Simulation summary

Fe2MoO6 [Aea2] by r2SCAN+U -> G-modulus 41 GPa, Young's modulus of elasticity 108 GPa
InSn₂I₅ [I4/mcm] by r2SCAN+rVV10 -> G-modulus 10 GPa, Young's modulus of elasticity 24 GPa
YHf₂P₃ [Immm] by r2SCAN -> G-modulus 80.0 GPa, Young's modulus of elasticity 199 GPa, transverse contraction ratio 0.24, crystal density 7.75 g/cc, modulus of hydrostatic compression 129 GPa, universal anisotropy index A^U 1.1
TiV₂O₄ [C2/m] by r2SCAN -> G-modulus 91 GPa, Young's modulus of elasticity 231 GPa
Zr₂N₂Se [P6₃/mmc] by r2SCAN -> G-modulus 76 GPa, Young's modulus of elasticity 197 GPa
FeNbTe₃ [P2₁/m] by r2SCAN+rVV10 -> G-modulus 21 GPa, Young's modulus of elasticity 50 GPa
Sc₄MgNi [F4̄3m] by r2SCAN -> G-modulus 23.6 GPa, Young's modulus of elasticity 63.2 GPa, transverse contraction ratio 0.34, crystal density 3.37 g/cc, modulus of hydrostatic compression 66.4 GPa, universal anisotropy index A^U 0.37
ErCo₂B₂ [I4/mmm] by r2SCAN -> G-modulus 121 GPa, Young's modulus of elasticity 288 GPa, transverse contraction ratio 0.19, crystal density 8.95 g/cc, modulus of hydrostatic compression 151 GPa, universal anisotropy index A^U 0.39
Zr₂Au₃ [P4/nmm] by r2SCAN -> G-modulus 54.7 GPa, Young's modulus of elasticity 147 GPa, transverse contraction ratio 0.34, crystal density 13.4 g/cc, modulus of hydrostatic compression 151 GPa, universal anisotropy index A^U 1.4
Hf₂MoAg [P4/mmm] by r2SCAN -> G-modulus 47.3 GPa, Young's modulus of elasticity 127 GPa, transverse contraction ratio 0.34, crystal density 12.3 g/cc, modulus of hydrostatic compression 133 GPa, universal anisotropy index A^U 0.15
Zn₂GeSiAs₄ [I4̄] by r2SCAN -> G-modulus 46 GPa, Young's modulus of elasticity 114 GPa
SrCa₂PN [P4/mmm] by r2SCAN -> G-modulus 51.7 GPa, Young's modulus of elasticity 122 GPa, transverse contraction ratio 0.18, crystal density 3.15 g/cc, modulus of hydrostatic compression 62.8 GPa, universal anisotropy index A^U 0.19
TmNiIn [P6̄2m] by r2SCAN -> G-modulus 34.3 GPa, Young's modulus of elasticity 92.3 GPa, transverse contraction ratio 0.34, crystal density 9.86 g/cc, modulus of hydrostatic compression 98.5 GPa, universal anisotropy index A^U 1.3
Ga₂GeSiSe₂ [R3m] by r2SCAN+rVV10 -> G-modulus 24 GPa, Young's modulus of elasticity 61 GPa
TlBi₂Te₄ [R3̄m] by r2SCAN+rVV10 -> G-modulus 6 GPa, Young's modulus of elasticity 17 GPa
TiMnRhGa [I4̄m2] by r2SCAN -> G-modulus 47.3 GPa, Young's modulus of elasticity 129 GPa, transverse contraction ratio 0.36, crystal density 8.00 g/cc, modulus of hydrostatic compression 154 GPa, universal anisotropy index A^U 10
Bi₃ScSe₆ [P2₁/m] by r2SCAN+rVV10 -> G-modulus 10.7 GPa, Young's modulus of elasticity 29.5 GPa, transverse contraction ratio 0.38, crystal density 6.95 g/cc, modulus of hydrostatic compression 39.1 GPa, universal anisotropy index A^U 4.1
FeAlO(PO4) [P21/c] by r2SCAN+U -> G-modulus 40.1 GPa, Young's modulus of elasticity 105 GPa, transverse contraction ratio 0.31, crystal density 3.14 g/cc, modulus of hydrostatic compression 90.1 GPa, universal anisotropy index A^U 0.43; vs observed: FeAlO(PO4) (monoclinic): density = 3.14 g/cm³ (calculated from X-ray cell)
La₁₂OCl₃₄ [Pm] by r2SCAN -> G-modulus 16 GPa, Young's modulus of elasticity 42 GPa
Mg₂CrRh₅B₂ [P4/mbm] by r2SCAN -> G-modulus 91.0 GPa, Young's modulus of elasticity 235 GPa, transverse contraction ratio 0.29, crystal density 8.26 g/cc, modulus of hydrostatic compression 184 GPa, universal anisotropy index A^U 0.19
Sr₂AgIn [P2₁/m] by r2SCAN -> G-modulus 7.8 GPa, Young's modulus of elasticity 21.4 GPa, transverse contraction ratio 0.37, crystal density 4.81 g/cc, modulus of hydrostatic compression 24.6 GPa, universal anisotropy index A^U 4.3
Sc₂ZnGa₅ [P4/mmm] by r2SCAN -> G-modulus 63 GPa, Young's modulus of elasticity 153 GPa
BaSn₇S₈ [Cm] by r2SCAN+rVV10 -> G-modulus 18 GPa, Young's modulus of elasticity 45 GPa
Ca3SbN [Pm-3m] by r2SCAN -> G-modulus 54.1 GPa, Young's modulus of elasticity 126 GPa, transverse contraction ratio 0.17, crystal density 3.73 g/cc, modulus of hydrostatic compression 62.7 GPa, universal anisotropy index A^U 0.00